According to r2SCAN+rVV10, a ZnGa2O4(110) [Fd-3m]/InP(110) [F-43m] junction has a work of separation of 1.22 J/m², a shortest distance across of 2.20 Å and an interface dipole of 0.559 eV.
According to r2SCAN, orthorhombic Mg2AlB6 (Pbam) has an elastic constant (C44) of 65.3 GPa, an elastic constant (C55) of 64.1 GPa and an elastic constant (C66) of 209 GPa.
At the r2SCAN+rVV10 level, trigonal PbLa2I2 (P-3m1) shows an energy of formation of -1.38 eV per atom.
According to r2SCAN, Mo4Co2C (Fd-3m) has a states at the Fermi level per eV per atom of its element (Mo 4d) of 0.58, a states at the Fermi level per eV per atom of its element (Co 3d) of 0.46 and a states at the Fermi level per eV per atom of its element (C 2p) of 0.087.
At the r2SCAN level, tetragonal BaSr2LaPt (P4/mmm) shows a unscreened plasma energy of free electrons of 2.29 eV, a least unscreened plasma energy over polarisations of 2.19 eV, a lowest plasmon of 8.14 eV, a plasmonic quality −ε1/ε2 at 633 nm of 0.25, a sunlight absorbed by an opaque piece of 46 % and a daylight through a 10 nm film of 41 %.
At the r2SCAN+U+rVV10 level, MnGa2Cl8 (C2/m) shows a mean spins with what they induce (Mn) of 5 μB.
According to revTPSS, monoclinic Ca4TaNbAs6 (C2) has a theoretical band gap of 0.00 eV.
At the r2SCAN level, tetragonal CaVRh2 (P4/mmm) shows a unscreened plasma energy of free electrons of 3.68 eV, a least unscreened plasma energy over polarisations of 3.45 eV, a lowest plasmon of 10.59 eV, a sunlight absorbed by an opaque piece of 42 %, a daylight through a 10 nm film of 14 % and a width of hyperbolic range of 0.00 eV.
According to r2SCAN, hexagonal GdRu3B2 (P6/mmm) has a depth of absorption at 30.4 nm by TDDFT of 18.3 nm, a depth of absorption at 58.4 nm by TDDFT of 6.5 nm, a reflectance at 30.4 nm by TDDFT of 1.32 % and a reflectance at 58.4 nm by TDDFT of 15.6 %.
At the rVV10 level, C4H15B11Br6Pb (P-1) shows a lowest optical phonon at the zone centre (negative if imaginary) of 19.19 cm⁻¹.
At the r2SCAN+U level, monoclinic Y2VMoO6 (P21/c) shows a bulk modulus of 178 GPa.
At the r2SCAN level, rhombohedral ScInSeS (R3m) shows a mean Bader basin volume (Sc) of 10.5 Å³, a mean Bader basin volume (In) of 27.9 Å³, a mean Bader basin volume (Se) of 30.0 Å³ and a mean Bader basin volume (S) of 29.5 Å³.
At the r2SCAN level, tetragonal Ti2Ni2AlSb (I-42d) shows an electrons per atom (filled shells, Sb 5s) of 1.6, a band centre from the valence band top (filled shells, Sb 5s) of -10.08 eV, an electrons per atom (filled shells, Sb 5p) of 3.8 and a band centre from the valence band top (filled shells, Sb 5p) of -3.48 eV.
At the r2SCAN+rVV10 shifted to the HSE06 gap level, monoclinic BaLaMnTe4 (P21/m) shows an onset of direct absorption at 10 per μm of 0.78 eV and an efficiency of an ideal solar cell 0.5 μm thick by direct absorption of 25.0 %.
At the r2SCAN (on a learned potential's structures, which DFT didn't relax again where its forces were small, with any size correction from that potential's own relaxations) level, pyrochlore lanthanum stannate (ion: Cu, by: interstitial, directions: 1) shows a migration barrier for interstitial Cu along the easiest path of 1.627 eV.
At the r2SCAN level, hexagonal niobium nitride (NbN) (P-62m) shows a permittivity at 633 nm (ε1) of 14 and a permittivity at 633 nm (ε2) of 13.
According to r2SCAN+rVV10, an AlAs(100) [F-43m]/CaGeN2(001) [I-42d] junction has a work of separation of 3.49 J/m², a shortest distance across of 1.91 Å and an interface dipole of 2.65 eV.
According to r2SCAN+rVV10 with HSE06 band edges, the AlInAs2(100) [P-4m2] [zincblende (110)]/LaCuOS(102) [P4/nmm] heterointerface has a valence offset (film less substrate) of 0.54 eV and a conduction offset (film less substrate) of -0.92 eV.
At the r2SCAN level, orthorhombic Ca6PtAg5 (Cmmm) shows a permittivity at 633 nm (ε1) of -10 and a permittivity at 633 nm (ε2) of 8.9.
At the r2SCAN+rVV10 level, tetragonal Al2SeS2 (I41md) (remark: without LO-TO splitting) shows a top optical phonon of 509 cm⁻¹.
At the r2SCAN level, the largely disordered Mg3Ru/a-ZrO2 interface, interfacial oxygen 4.5 nm⁻² (remark: a learned potential made the glass; this method failed its lab check) shows an effective work function of 3.393 eV.
At the HSE06 with spin–orbit coupling level, Ba5Hf4S13 (I4/mmm) shows a undoped Seebeck coefficient (a, 900 K) of -557 μV/K.
According to r2SCAN+rVV10, orthorhombic Sr2NiRhGe2 (Ibam) has an energy of formation of -0.61 eV per atom.
According to r2SCAN+rVV10, Ta0.52Bi0.35Ge0.13O2.085 glass (remark: a learned potential made the glass) has a Cahill-Pohl minimum thermal conductivity at 300 K of 0.64 W/(m K), a Cahill-Pohl minimum thermal conductivity at high temperature of 0.68 W/(m K), a longitudinal speed of sound of 3.53 km/s and a transverse speed of sound of 1.90 km/s.
At the HSE06+D3(BJ) level, TiMo2Se6 (P3m1) shows a theoretical band gap of 0.00 eV.
According to r2SCAN+rVV10, BaAgAuBi2 (P21/m) has a plasma frequency of 3.93 eV, a rms Fermi velocity of 7.07 ×10⁵ m/s, a resistivity times mean free path of 24.6 ×10⁻¹⁶ Ω m², a lowest plasma frequency of 2.19 eV, a highest plasma frequency of 4.57 eV and a resistivity times mean free path along best axis of 18.5 ×10⁻¹⁶ Ω m².
At the HSE06 level, orthorhombic europium disilicate (Eu2Si2O7) (Pnma) shows a theoretical least direct gap of 3.37 eV.
At the HSE06 with spin–orbit coupling level, the Ge–Si0.625Ge0.25Sn0.125 heterointerface grown on Ge(001) shows a hole barrier from the first layer into the second of 0.291 eV, a theoretical first layer's gap of 0.716 eV and a theoretical second layer's gap of 0.744 eV.
According to r2SCAN, triclinic Au6ZnGa (P-1) has a reflectance (450 nm) of 73 %, a reflectance (550 nm) of 79 %, a reflectance (633 nm) of 80 % and a reflectance (650 nm) of 80 %.
At the HSE06 level, monoclinic InGa4P5 (Cm) (using the InGa4As5 cell parameters) shows a theoretical smallest direct gap of 1.454 eV.
According to PBEsol, orthorhombic NbHfB2 (Amm2) (using the NbMoB2 cell parameters) has a density of states within about 0.2 eV of the Fermi level of 0.362 states/eV per atom and a mean Fermi velocity of 5.036 10⁵ m/s.
At the r2SCAN level, tetragonal MgP (P42/mnm) shows a rms displacement along one axis at 298 K (Mg) of 0.103 Å and a rms displacement along one axis at 298 K (P) of 0.097 Å.